Calculated properties

| formula | symmetry | functional | result | experimental value |
|---|---|---|---|---|
| Sr$_3$CrP$_3$ (strontium chromium phosphide) | Cmce | r²SCAN+rVV10 shifted to the HSE06 gap | long-wavelength index of refraction 3.39; ion-clamped dielectric constant 11.5; refractive index at 589 nm 2.68; birefringence Δn at long wavelengths 0.666; optical birefringence at 589 nm 0.702; optical absorption edge at 1 μm⁻¹ (direct transitions only) 0.74 eV | - |
| BaCa$_2$S$_3$ (barium calcium sulfide) | P$\bar{3}$m1 | r²SCAN+rVV10 shifted to the HSE06 gap | long-wavelength index of refraction 2.14; ion-clamped dielectric constant 4.59; refractive index at 589 nm 2.23; birefringence Δn at long wavelengths 0.014; optical birefringence at 589 nm 0.020; Abbe coefficient 17 | - |
| C$_4$H$_{18}$CaCl$_2$O$_8$ | C2/c | r²SCAN+rVV10 shifted to the HSE06 gap | long-wavelength index of refraction 1.57; ion-clamped dielectric constant 2.45; refractive index at 589 nm 1.58; birefringence Δn at long wavelengths 0.032; optical birefringence at 589 nm 0.032; Abbe coefficient 66 | - |
| Cl$_4$Cs$_2$I$_2$Pa | I4/mmm | r²SCAN+rVV10 shifted to the HSE06 gap | long-wavelength index of refraction 1.74; ion-clamped dielectric constant 3.03; refractive index at 589 nm 1.77; birefringence Δn at long wavelengths 0.050; optical birefringence at 589 nm 0.057; Abbe coefficient 39 | - |
| CsGdZnTe$_3$ (cesium gadolinium zinc telluride) | Cmcm | r²SCAN+rVV10 shifted to the HSE06 gap | long-wavelength index of refraction 2.54; ion-clamped dielectric constant 6.46; refractive index at 589 nm 2.85; birefringence Δn at long wavelengths 0.173; optical birefringence at 589 nm 0.323; optical absorption edge at 1 μm⁻¹ (direct transitions only) 2.31 eV | - |
| rhombohedral FNdO | - | r²SCAN shifted to the HSE06 gap | long-wavelength index of refraction 1.81; ion-clamped dielectric constant 3.28; refractive index at 589 nm 1.83; birefringence Δn at long wavelengths 0.030; optical birefringence at 589 nm 0.032; Abbe coefficient 52 | FNdO (phase not stated): refractive index = 1.82 (at 589 nm) |
| CsNaNiH$_6$ (cesium sodium nickel hydride) | P312 | r²SCAN shifted to the HSE06 gap | long-wavelength index of refraction 1.71; ion-clamped dielectric constant 2.92; refractive index at 589 nm 1.75; birefringence Δn at long wavelengths 0.030; optical birefringence at 589 nm 0.034; Abbe coefficient 22 | - |
| Ca$_3$AlSb$_3$ (calcium aluminum antimonide) | Pnma | r²SCAN+rVV10 shifted to the HSE06 gap | long-wavelength index of refraction 3.23; ion-clamped dielectric constant 10.4; refractive index at 589 nm 4.30; birefringence Δn at long wavelengths 0.063; optical birefringence at 589 nm 0.478; optical absorption edge at 1 μm⁻¹ (direct transitions only) 1.51 eV | - |
| Ba$_3$PuSe$_7$ (barium plutonium selenide) | Imm2 | r²SCAN+rVV10 shifted to the HSE06 gap | long-wavelength index of refraction 2.64; ion-clamped dielectric constant 6.98; refractive index at 589 nm 2.52; birefringence Δn at long wavelengths 0.182; optical birefringence at 589 nm 0.445; optical absorption edge at 1 μm⁻¹ (direct transitions only) 1.46 eV | - |
| ZrMo$_2$O$_8$ (zirconium molybdenum oxide) | P$\bar{3}$m1 | r²SCAN shifted to the HSE06 gap | long-wavelength index of refraction 1.97; ion-clamped dielectric constant 3.89; refractive index at 589 nm 2.03; birefringence Δn at long wavelengths 0.053; optical birefringence at 589 nm 0.055; Abbe coefficient 24 | - |
| FrRuCl6 | R-3m | r²SCAN+rVV10 shifted to the HSE06 gap | long-wavelength index of refraction 2.26; ion-clamped dielectric constant 5.10; refractive index at 589 nm 3.28; birefringence Δn at long wavelengths 0.014; optical birefringence at 589 nm 0.613; optical absorption edge at 1 μm⁻¹ (direct transitions only) 1.80 eV | - |
| Tl$_3$Ce$_2$BiSe$_6$ (thallium cerium bismuth selenide) | C2/m | r²SCAN+rVV10 shifted to the HSE06 gap | long-wavelength index of refraction 2.72; ion-clamped dielectric constant 7.37; refractive index at 589 nm 2.91; birefringence Δn at long wavelengths 0.023; optical birefringence at 589 nm 0.036; optical absorption edge at 1 μm⁻¹ (direct transitions only) 3.41 eV | - |
| Cs$_2$OS$_2$Si | P$\bar{1}$ | r²SCAN+rVV10 shifted to the HSE06 gap | long-wavelength index of refraction 1.80; ion-clamped dielectric constant 3.25; refractive index at 589 nm 1.84; birefringence Δn at long wavelengths 0.136; optical birefringence at 589 nm 0.153; Abbe coefficient 29 | - |
| La$_9$In$_5$S$_{21}$ (lanthanum indium sulfide) | R3 | r²SCAN shifted to the HSE06 gap | long-wavelength index of refraction 2.52; ion-clamped dielectric constant 6.34; refractive index at 589 nm 2.67; birefringence Δn at long wavelengths 0.014; optical birefringence at 589 nm 0.011; Abbe coefficient 13 | - |
| Y$_3$BiO$_7$ (yttrium bismuth oxide) | Cmcm | r²SCAN shifted to the HSE06 gap | long-wavelength index of refraction 2.04; ion-clamped dielectric constant 4.17; refractive index at 589 nm 2.11; birefringence Δn at long wavelengths 0.067; optical birefringence at 589 nm 0.075; Abbe coefficient 19 | - |
| K$_3$Y$_3$TiS$_8$ (potassium yttrium titanium sulfide) | R$\bar{3}$m | r²SCAN+rVV10 shifted to the HSE06 gap | long-wavelength index of refraction 2.28; ion-clamped dielectric constant 5.19; refractive index at 589 nm 2.52; birefringence Δn at long wavelengths 0.193; optical birefringence at 589 nm 0.329; optical absorption edge at 1 μm⁻¹ (direct transitions only) 2.37 eV | - |
| F$_8$Ge$_2$V | P$\bar{1}$ | r²SCAN+U+rVV10 shifted to the HSE06 gap | long-wavelength index of refraction 1.72; ion-clamped dielectric constant 2.95; refractive index at 589 nm 1.79; birefringence Δn at long wavelengths 0.135; optical birefringence at 589 nm 0.183; optical absorption edge at 1 μm⁻¹ (direct transitions only) 2.64 eV | - |
| Sr$_4$CoRe$_2$O$_{12}$ (strontium cobalt rhenium oxide) | R$\bar{3}$m | r²SCAN+U shifted to the HSE06 gap | long-wavelength index of refraction 2.37; ion-clamped dielectric constant 5.62; refractive index at 589 nm 2.64; birefringence Δn at long wavelengths 0.027; optical birefringence at 589 nm 0.042; optical absorption edge at 1 μm⁻¹ (direct transitions only) 2.32 eV | - |
| AgCKO$_3$ | Ibca | r²SCAN shifted to the HSE06 gap | long-wavelength index of refraction 1.81; ion-clamped dielectric constant 3.27; refractive index at 589 nm 1.85; birefringence Δn at long wavelengths 0.070; optical birefringence at 589 nm 0.069; Abbe coefficient 25 | - |
| KCaIrH$_6$ (potassium calcium iridium hydride) | F$\bar{4}$3m | r²SCAN shifted to the HSE06 gap + spin-orbit coupling | long-wavelength index of refraction 1.90; ion-clamped dielectric constant 3.62; refractive index at 589 nm 1.94; Abbe coefficient 30; optical absorption edge at 1 μm⁻¹ (direct transitions only) 4.83 eV; theoretical energy difference ΔE (absorption onset minus band gap) 0.57 eV | - |
| Ba2Nb2O7 | C2/m | r²SCAN shifted to the HSE06 gap | long-wavelength index of refraction 1.79; ion-clamped dielectric constant 3.21; refractive index at 589 nm 1.82; birefringence Δn at long wavelengths 0.069; optical birefringence at 589 nm 0.073; Abbe coefficient 37 | - |
| BaSe$_3$Si | C2/m | r²SCAN+rVV10 shifted to the HSE06 gap | long-wavelength index of refraction 2.39; ion-clamped dielectric constant 5.71; refractive index at 589 nm 2.53; birefringence Δn at long wavelengths 0.145; optical birefringence at 589 nm 0.176; Abbe coefficient 13 | - |
| Rb$_3$Ca$_2$RhO$_6$ (rubidium calcium rhodium oxide) | C2/m | r²SCAN shifted to the HSE06 gap | long-wavelength index of refraction 2.27; ion-clamped dielectric constant 5.15; birefringence Δn at long wavelengths 0.260; optical birefringence at 589 nm 1.783; optical absorption edge at 1 μm⁻¹ (direct transitions only) 1.72 eV; theoretical energy difference ΔE (absorption onset minus band gap) 0.07 eV | - |
| Ca$_2$AlTaO$_6$ (calcium aluminum tantalum oxide) | I4/m | r²SCAN shifted to the HSE06 gap | long-wavelength index of refraction 1.97; ion-clamped dielectric constant 3.89; refractive index at 589 nm 2.01; birefringence Δn at long wavelengths 0.024; optical birefringence at 589 nm 0.025; Abbe coefficient 39 | - |